First-principles data

SnTe5 [P-3m1] by r²SCAN+rVV10 -> cell volume V (6 atoms) 194.6 Å³
Pt2InGe [Pmn21] by DFT (r2SCAN) -> unit cell volume (8 atoms) 142.1 Å³
LaHf2Ir2 [I4/mmm] by DFT (r2SCAN) -> unit cell volume 224.2 Å³, number of atoms in the cell 10
RbCu2S2 [I4/m] by DFT (r2SCAN) -> unit-cell volume 869.2 Å³, number of formula units Z 8
BaBi2Co2O8 [R-3] by r²SCAN+U -> unit-cell volume (hexagonal axes, Z = 3) 575.2 Å³
MgHg7S4Se4 [P3m1] by PET-OMat-S (machine-learned potential) -> conventional cell volume 454.0 Å³, number of formula units Z 1
HfPtSe3Te [Pm] by r²SCAN+D3(BJ) -> unit cell volume 296.3 Å³, number of atoms in the cell 12
ZnGeP2 [C2] by hybrid DFT (HSE06) -> cell volume V (Z = 2) 160.6 Å³
Cs4MnFe3O8 [P4_2/m] by hybrid DFT (HSE06) -> cell volume (Z = 2) 596.2 Å³
VMo6 [R-3m] by r²SCAN+SOC -> volume of the conventional unit cell (hexagonal axes, Z = 3) 320.9 Å³, volume per atom 15.28 Å³
rhombohedral BiFeO3 [R3c] by r²SCAN+U+rVV10 -> unit-cell volume (hexagonal axes, Z = 6) 369.9 Å³, volume per atom 12.33 Å³
Sc4RhPd3 [P4/mmm] by PET-MAD-S 1.6 (machine-learned potential) -> volume of the conventional unit cell 140.1 Å³, number of atoms in the cell 8
Ba2AgZn3Bi4 [P-4m2] by r²SCAN+rVV10 -> unit cell volume (Z = 1) 282.9 Å³
CsGeB3O7 [Pna21] by AM05 -> unit cell volume (48 atoms) 688.8 Å³
Mg2HgSe3 [Cmc21] by DFT (r2SCAN) -> unit-cell volume (Z = 4) 653.3 Å³
ScRu2Sb [Fm-3m] by DFT (r2SCAN) -> unit cell volume 255.4 Å³, number of formula units Z 4